When HfZrTiAl (space group I-4m2, No. 119) is calculated with DFT-r2SCAN, the net moment is 0.00 μB/formula unit.
We ran DFT-r2SCAN on Ba3Sc2Te2O12 (space group P-4m2, No. 115) and found that its net moment is 0.00 μB/formula unit.
When NiSO3 (space group Pnma, No. 62) is calculated with PBE+U, the net moment is 0.00 μB/formula unit.
We ran DFT-r2SCAN on Ti4SnC2 (space group R-3m) and found that its net moment is 0.29 μB/formula unit.
When SmPd5Ge (space group P4/mmm, No. 123) is calculated with DFT-PBE (remark: 4f moments left out), the net moment is 0.00 μB/formula unit.
When MnCoRuSn (space group Pmmm) is calculated with DFT-r2SCAN (remark: another spin order may be lower), the net moment is 4.58 μB/formula unit.
We ran DFT-r2SCAN on SrLa2CuO5 (space group P4/mmm, No. 123) and found that its net moment is 0.00 μB/formula unit.
We ran DFT-r2SCAN on FeHf14ZrO32 (space group P1, No. 1) (remark: the magnetic order is undecided) and found that its net moment is 4.00 μB/formula unit.
When spinel Sn3N4 (space group Fd-3m, No. 227) is calculated with DFT-r2SCAN, the net moment is 0.00 μB/formula unit.
When MgVGeO5 (space group P-1) is calculated with DFT-r2SCAN (remark: another spin order may be lower), the net moment is 1.00 μB/formula unit.
When BaCrV2O8 (space group P-3m1) is calculated with BLYP (remark: other calculations of this phase find no net moment), the net moment is 2.00 μB/formula unit.
When Ni3P (space group I-4, No. 82) is calculated with DFT-r2SCAN, the net moment is 0.00 μB/formula unit.
We ran DFT-r2SCAN on ZnCN2 (space group R-3m, No. 166) and found that its net moment is 0.00 μB/formula unit.
When Ce2CoZrS5 (space group Cmc21) is calculated with DFT-r2SCAN, the net moment is 0.07 μB/formula unit.
We ran r²SCAN+rVV10 on Rb2CuBeBr6 (space group P21/m, No. 11) and found that its net moment is 0.00 μB/formula unit.
When Ba2Mg3F10 (space group C2/m) is calculated with r²SCAN+rVV10, the net moment is 0.00 μB/formula unit.
When PtSbTe3 (space group R-3m, No. 166) is calculated with r²SCAN+D4, the net moment is 0.00 μB/formula unit.
When Sr2ZnAs2 (space group Ibam, No. 72) is calculated with r²SCAN+rVV10, the net moment is 0.00 μB/formula unit.
When CaLaScO4 (space group Cmc21, No. 36) is calculated with DFT-PBE, the net moment is 0.00 μB/formula unit.
When CsFeMnO4 (space group Cm, No. 8) is calculated with DFT-r2SCAN, the net moment is 0.00 μB/formula unit.
We ran DFT-r2SCAN on Co2PtZn2 (space group I4/mmm, No. 139) and found that its net moment is 3.51 μB/formula unit.
We ran DFT-r2SCAN on ZrVSn (space group I4/mmm, No. 139) and found that its net moment is 0.00 μB/formula unit.
We ran PBEsol+SOC on Rb2MgMnF6 (space group P4/mmm, No. 123) (remark: not the ground state) and found that its net moment is 5.00 μB/formula unit.
When NiAu2F8 (space group C2/m, No. 12) is calculated with DSH (remark: another spin order may be lower), the net moment is 2.00 μB/formula unit.
We ran r²SCAN+rVV10 on Bi2HfO4S (space group Pc, No. 7) and found that its net moment is 0.00 μB/formula unit.
We ran DFT (LDA) on HgCr2S4 (space group Fd-3m, No. 227) (remark: in its own antiferromagnetic order) and found that its net moment is 0.00 μB/formula unit.
We ran r²SCAN+rVV10 on NaOH (space group P21/m, No. 11) and found that its net moment is 0.00 μB/formula unit.
When PCl2F (space group Pnma) is calculated with r²SCAN+rVV10, the net moment is 0.00 μB/formula unit.
When TiNi5Al4 (space group P4/mmm, No. 123) is calculated with DFT-r2SCAN, the net moment is 0.00 μB/formula unit.
When ferberite (FeWO4) (space group P2/c) is calculated with DFT (LDA) (remark: in its own antiferromagnetic order), the net moment is 0.00 μB/formula unit.
We ran r²SCAN+U on NaNi2O4 (space group Imma) and found that its net moment is 1.00 μB/formula unit.
When MnGa3O6 (space group C2/m, No. 12) is calculated with r²SCAN+U, the net moment is 0.00 μB/formula unit.